Computed values

CaO2 (space group I4/mmm) by r²SCAN → first-step weight loss due to O2 release 22.2 %